Computed values

Formula  Symmetry  System  Method  Remark  Result
Ba2IrNbO6  Fm-3m, No. 225  at 600 K  DFT (r2SCAN)  -  third- to second-order force ratio F<sub>3</sub>/F<sub>2</sub> in percent at classical thermal displacements 21; four-phonon share of heat-carrying phonon scattering in per cent 7; wave-like tunneling share of κ<sub>L</sub> in percent 10
C7H5N4Tl  C2/c  -  r2SCAN+rVV10  -  second-order elastic constant C<sub>44</sub> 3.0 GPa; second-order elastic constant C<sub>55</sub> 4.7 GPa; second-order elastic constant C<sub>66</sub> 6.0 GPa; second-order elastic constant C<sub>15</sub> 0.4 GPa; second-order elastic constant C<sub>25</sub> 1.9 GPa; second-order elastic constant C<sub>35</sub> 0.8 GPa
Fm-3m Co2FeGa(110) on Pnma PrScO3(001), fit 2  -  -  r2SCAN+rVV10  this method failed a lab check: work of separation  work of separation per unit area 1.64 J m-2
alpha-HgI2  P42/nmc  holes  HSE06+SOC  -  maximum power factor divided by relaxation time at 300 K 4.0 ×10¹⁰ W/(m K² s); maximum power factor divided by relaxation time at 600 K 13 ×10¹⁰ W/(m K² s); maximum power factor divided by relaxation time at 900 K 23 ×10¹⁰ W/(m K² s)
SrAgZn<sub>2</sub>Al  Imm2  -  DFT (r2SCAN)  -  CIE 1976 lightness 88; CIELAB a* (+ red, − green) -5; CIE b* 7; chroma C* 9
Ca<sub>6</sub>CuSn<sub>2</sub>N  Fm-3m  -  hybrid DFT (HSE06)  -  calculated energy band gap 0.88 eV
VSn<sub>2</sub>–3C-SiC(110) interface  -  -  DFT (r2SCAN)  -  interface energy per unit area 2.33 J m-2
Ti<sub>2</sub>Mn<sub>2</sub>IrPtAl<sub>2</sub>  P-4m2  -  r2SCAN+SOC  -  local orbital moment on Ir for spin quantisation along the c axis 0.001 μB
Rb<sub>3</sub>CaCe<sub>3</sub>Se<sub>8</sub>  R-3m  -  r2SCAN+rVV10  -  d<sub>NN</sub>(Ce–Se) 2.88 Å; d<sub>NN</sub>(Ca–Se) 2.97 Å; d<sub>NN</sub>(Rb–Se) 3.42 Å
Bi4MgTe7  P-3m1  -  hybrid DFT (HSE06)  -  calculated minimum direct energy gap 0.98 eV; calculated energy gap including spin-orbit interaction 0.07 eV; calculated minimum direct band gap with spin-orbit coupling 0.07 eV
AgP<sub>2</sub>  P2<sub>1</sub>/c  (001) slab, P-terminated, with Ag beneath  DFT (r2SCAN)  -  E<sub>surf</sub> 0.72 J m-2
Hg2In5Te2  Cmce  -  r2SCAN+rVV10  -  magnetic moment 0.00 Bohr magnetons per atom
UAuSb<sub>2</sub>  P4/nmm  -  DFT (r2SCAN)  -  uranium 6d occupation number per atom 2.7; occupied U 6d band centre relative to E<sub>F</sub> -3.48 eV; uranium 5f occupation number per atom 3.1; occupied U 5f band centre relative to E<sub>F</sub> -0.65 eV; gold 5d occupation number per atom 9.7; occupied Au 5d band centre relative to E<sub>F</sub> -4.98 eV
TmAu<sub>2</sub>  I4/mmm  -  DFT (r2SCAN)  -  second-order elastic constant C<sub>11</sub> 150 GPa; second-order elastic constant C<sub>12</sub> 99.5 GPa; second-order elastic constant C<sub>13</sub> 86.2 GPa; second-order elastic constant C<sub>33</sub> 228 GPa; second-order elastic constant C<sub>44</sub> 40.9 GPa; second-order elastic constant C<sub>66</sub> 80.1 GPa
Y<sub>4</sub>Hf<sub>3</sub>O<sub>12</sub>  P-1  Hf<sub>i</sub> center  r2SCAN with HSE06 band edges  further charges may be stable  transition level (4+/2+) above E<sub>v</sub> 4.33 eV; transition level (4+/2+) below E<sub>c</sub> 1.79 eV; double donor level (2+/+) above E<sub>v</sub> 4.81 eV; double donor level (2+/+) below E<sub>c</sub> 1.31 eV; donor level (+/0) above E<sub>v</sub> 5.11 eV; donor level (+/0) below E<sub>c</sub> 1.01 eV
TlCuThSe<sub>3</sub>  Cmcm  Th<sub>Cu</sub> center  hybrid DFT (HSE06)  -  triple donor level (3+/2+) above E<sub>v</sub> 1.04 eV; triple donor level (3+/2+) below E<sub>c</sub> 1.21 eV; double donor level (2+/+) above E<sub>v</sub> 1.52 eV; double donor level (2+/+) below E<sub>c</sub> 0.74 eV